r2SCAN+rVV10 run on amorphous germanium-arsenic-selenium-sulfur (23 at.% Ge, 28 at.% As, 32 at.% Se and 17 at.% S) (remark: a learned potential made the glass; this method failed its lab check; its conductivities tend to be low) finished: Allen–Feldman thermal conductivity κAF at T = 100 K = 0.139 W/m-K, Allen–Feldman thermal conductivity κAF at T = 150 K = 0.149 W/m-K, Allen–Feldman thermal conductivity κAF at T = 200 K = 0.153 W/m-K, Allen–Feldman thermal conductivity κAF at T = 250 K = 0.155 W/m-K, Allen–Feldman thermal conductivity κAF at T = 400 K = 0.158 W/m-K, Allen–Feldman thermal conductivity κAF at T = 500 K = 0.159 W/m-K
r2SCAN+rVV10 run on amorphous (ZrO₂)₀.₆₈₃(Ta₂O₅)₀.₁₆₂(SiO₂)₀.₁₂(Nb₂O₅)₀.₀₃₆ (remark: a learned potential made the glass; this method failed its lab check; its conductivities tend to be low) finished: Allen–Feldman thermal conductivity κAF at T = 600 K = 0.986 W/m-K
r2SCAN+rVV10 run on a-Al₂₈.₇Hf₆.₂Lu₃.₉O₆₁.₂ (remark: a learned potential made the glass; this method failed its lab check; its conductivities tend to be low) finished: Allen–Feldman thermal conductivity κAF at T = 100 K = 0.396 W/m-K, Allen–Feldman thermal conductivity κAF at T = 150 K = 0.619 W/m-K, Allen–Feldman thermal conductivity κAF at T = 200 K = 0.795 W/m-K, Allen–Feldman thermal conductivity κAF at T = 250 K = 0.928 W/m-K, Allen–Feldman thermal conductivity κAF at T = 400 K = 1.15 W/m-K, Allen–Feldman thermal conductivity κAF at T = 500 K = 1.23 W/m-K
r2SCAN+rVV10 run on amorphous La-doped ZrO₂ (20 cation % La) (remark: a learned potential made the glass; this method failed its lab check; its conductivities tend to be low) finished: Allen–Feldman thermal conductivity κAF at T = 600 K = 1.07 W/m-K
r2SCAN+rVV10 run on amorphous boron-nitrogen (74 at.% B and 26 at.% N, 2.911 g/cm3) (remark: a learned potential made the glass; this method failed its lab check; its conductivities tend to be low) finished: Allen–Feldman thermal conductivity κAF at T = 100 K = 0.492 W/m-K, Allen–Feldman thermal conductivity κAF at T = 150 K = 0.935 W/m-K, Allen–Feldman thermal conductivity κAF at T = 200 K = 1.37 W/m-K, Allen–Feldman thermal conductivity κAF at T = 250 K = 1.74 W/m-K, Allen–Feldman thermal conductivity κAF at T = 400 K = 2.48 W/m-K, Allen–Feldman thermal conductivity κAF at T = 500 K = 2.75 W/m-K
r2SCAN+rVV10 run on a-SiC₉ (3.299 g/cm3) (remark: a learned potential made the glass; the glass is under strong stress; this method failed its lab check; its conductivities tend to be low) finished: Allen–Feldman thermal conductivity κAF at T = 600 K = 2.64 W/m-K
r2SCAN+rVV10 run on a-Si₂₂.₄Ge₅.₂B₃.₈La₃.₁O₆₅.₅ (remark: a learned potential made the glass; this method failed its lab check; its conductivities tend to be low) finished: Allen–Feldman thermal conductivity κAF at T = 600 K = 0.792 W/m-K
r2SCAN+rVV10 run on a-Ta₂₁.₃Si₆.₅Pb₃.₁O₆₉.₂ (remark: a learned potential made the glass; this method failed its lab check; its conductivities tend to be low) finished: Allen–Feldman thermal conductivity κAF at T = 600 K = 0.688 W/m-K
r2SCAN+rVV10 run on amorphous Hf87Zr13 oxide (remark: a learned potential made the glass; this method failed its lab check; its conductivities tend to be low) finished: Allen–Feldman thermal conductivity κAF at T = 100 K = 0.417 W/m-K, Allen–Feldman thermal conductivity κAF at T = 150 K = 0.582 W/m-K, Allen–Feldman thermal conductivity κAF at T = 200 K = 0.709 W/m-K, Allen–Feldman thermal conductivity κAF at T = 250 K = 0.801 W/m-K, Allen–Feldman thermal conductivity κAF at T = 400 K = 0.951 W/m-K, Allen–Feldman thermal conductivity κAF at T = 500 K = 0.997 W/m-K
r2SCAN+rVV10 run on amorphous germanium-tellurium-selenium-sulfur (14 at.% Ge, 34 at.% Te, 30 at.% Se and 22 at.% S) (remark: a learned potential made the glass; this method failed its lab check; its conductivities tend to be low) finished: Allen–Feldman thermal conductivity κAF at T = 600 K = 0.129 W/m-K
r2SCAN+rVV10 run on amorphous Sb21Ge10Te59Se10 (remark: a learned potential made the glass; this method failed its lab check; its conductivities tend to be low) finished: Allen–Feldman thermal conductivity κAF at T = 100 K = 0.141 W/m-K, Allen–Feldman thermal conductivity κAF at T = 150 K = 0.146 W/m-K, Allen–Feldman thermal conductivity κAF at T = 200 K = 0.148 W/m-K, Allen–Feldman thermal conductivity κAF at T = 250 K = 0.149 W/m-K, Allen–Feldman thermal conductivity κAF at T = 400 K = 0.150 W/m-K, Allen–Feldman thermal conductivity κAF at T = 500 K = 0.151 W/m-K
r2SCAN+rVV10 run on a-Sn₁₇.₅Hf₈.₄Si₃.₉W₂.₆O₆₇.₅ (remark: a learned potential made the glass; this method failed its lab check; its conductivities tend to be low) finished: Allen–Feldman thermal conductivity κAF at T = 600 K = 0.781 W/m-K
r2SCAN+rVV10 run on amorphous silicon-nitrogen-oxygen (78 at.% Si, 17 at.% N and 5 at.% O, 2.291 g/cm3) (remark: a learned potential made the glass; this method failed its lab check; its conductivities tend to be low) finished: Allen–Feldman thermal conductivity κAF at T = 600 K = 0.801 W/m-K
r2SCAN+rVV10 run on amorphous H50N18Si17C15 at 1.943 g/cm³ (remark: a learned potential made the glass; this method failed its lab check; its conductivities tend to be low) finished: Allen–Feldman thermal conductivity κAF at T = 100 K = 0.366 W/m-K, Allen–Feldman thermal conductivity κAF at T = 150 K = 0.527 W/m-K, Allen–Feldman thermal conductivity κAF at T = 200 K = 0.639 W/m-K, Allen–Feldman thermal conductivity κAF at T = 250 K = 0.721 W/m-K, Allen–Feldman thermal conductivity κAF at T = 400 K = 0.865 W/m-K, Allen–Feldman thermal conductivity κAF at T = 500 K = 0.915 W/m-K
r2SCAN+rVV10 run on amorphous tin-tellurium-sulfur (7 at.% Sn, 62 at.% Te and 31 at.% S) (remark: a learned potential made the glass; this method failed its lab check; its conductivities tend to be low) finished: Allen–Feldman thermal conductivity κAF at T = 600 K = 0.145 W/m-K
r2SCAN+rVV10 run on amorphous Al80Mg14Zr6 oxide (remark: a learned potential made the glass; this method failed its lab check; its conductivities tend to be low) finished: Allen–Feldman thermal conductivity κAF at T = 100 K = 0.545 W/m-K, Allen–Feldman thermal conductivity κAF at T = 150 K = 0.864 W/m-K, Allen–Feldman thermal conductivity κAF at T = 200 K = 1.11 W/m-K, Allen–Feldman thermal conductivity κAF at T = 250 K = 1.29 W/m-K, Allen–Feldman thermal conductivity κAF at T = 400 K = 1.59 W/m-K, Allen–Feldman thermal conductivity κAF at T = 500 K = 1.69 W/m-K
r2SCAN+rVV10 run on a-Si:H (21 at.% H, 2.191 g/cm3) (remark: a learned potential made the glass; this method failed its lab check; its conductivities tend to be low) finished: Allen–Feldman thermal conductivity κAF at T = 100 K = 0.382 W/m-K, Allen–Feldman thermal conductivity κAF at T = 150 K = 0.492 W/m-K, Allen–Feldman thermal conductivity κAF at T = 200 K = 0.557 W/m-K, Allen–Feldman thermal conductivity κAF at T = 250 K = 0.598 W/m-K, Allen–Feldman thermal conductivity κAF at T = 400 K = 0.652 W/m-K, Allen–Feldman thermal conductivity κAF at T = 500 K = 0.667 W/m-K
r2SCAN+rVV10 run on a-Si₁₇Ba₁₀.₃Nb₈.₁O₆₄.₆ (remark: a learned potential made the glass; this method failed its lab check; its conductivities tend to be low) finished: Allen–Feldman thermal conductivity κAF at T = 600 K = 0.624 W/m-K
r2SCAN+rVV10 run on a-Zn₁₇.₉In₁₅.₅W₆.₄O₆₀.₂ (remark: a learned potential made the glass; this method failed its lab check; its conductivities tend to be low) finished: Allen–Feldman thermal conductivity κAF at T = 600 K = 0.778 W/m-K
r2SCAN+rVV10 run on a-Hf₂₀.₈Al₁₂Ti₂.₅O₆₄.₇ (remark: a learned potential made the glass; this method failed its lab check; its conductivities tend to be low) finished: Allen–Feldman thermal conductivity κAF at T = 600 K = 1.07 W/m-K
r2SCAN+rVV10 run on amorphous germanium-arsenic-selenium (45 at.% Ge, 17 at.% As and 38 at.% Se) (remark: a learned potential made the glass; this method failed its lab check; its conductivities tend to be low) finished: Allen–Feldman thermal conductivity κAF at T = 100 K = 0.183 W/m-K, Allen–Feldman thermal conductivity κAF at T = 150 K = 0.197 W/m-K, Allen–Feldman thermal conductivity κAF at T = 200 K = 0.203 W/m-K, Allen–Feldman thermal conductivity κAF at T = 250 K = 0.206 W/m-K, Allen–Feldman thermal conductivity κAF at T = 400 K = 0.210 W/m-K, Allen–Feldman thermal conductivity κAF at T = 500 K = 0.211 W/m-K
r2SCAN+rVV10 run on a-Zr₁₃.₁Al₉.₅La₉.₅Ti₄.₄O₆₃.₅ (remark: a learned potential made the glass; this method failed its lab check; its conductivities tend to be low) finished: Allen–Feldman thermal conductivity κAF at T = 600 K = 1.05 W/m-K
r2SCAN+rVV10 run on amorphous C78H22 at 1.914 g/cm³ (remark: a learned potential made the glass; this method failed its lab check; its conductivities tend to be low) finished: Allen–Feldman thermal conductivity κAF at T = 100 K = 0.402 W/m-K, Allen–Feldman thermal conductivity κAF at T = 150 K = 0.677 W/m-K, Allen–Feldman thermal conductivity κAF at T = 200 K = 0.935 W/m-K, Allen–Feldman thermal conductivity κAF at T = 250 K = 1.16 W/m-K, Allen–Feldman thermal conductivity κAF at T = 400 K = 1.64 W/m-K, Allen–Feldman thermal conductivity κAF at T = 500 K = 1.83 W/m-K
r2SCAN+rVV10 run on amorphous indium-arsenic-sulfur (15 at.% In, 27 at.% As and 58 at.% S) (remark: a learned potential made the glass; this method failed its lab check; its conductivities tend to be low) finished: Allen–Feldman thermal conductivity κAF at T = 600 K = 0.223 W/m-K